Calculated properties

Compound; Space group; Method; Result
MgIn2GeO6; R-3; PBEsol; "cell volume V (hexagonal axes) 329.6 Å³; number of atoms in the cell 30"
BiO2; C2/c; HSE06; "cell volume 357.8 Å³; number of atoms in the cell 24; volume per atom 14.91 Å³"
cubic perovskite BaRuO3; Pm-3m; PBEsol; unit cell volume (5 atoms) 63.48 Å³
Li2SrAg2P2; R-3m; PET-MAD-S 1.6 (machine-learned potential); "unit cell volume (hexagonal axes) 389.1 Å³; number of formula units Z 3"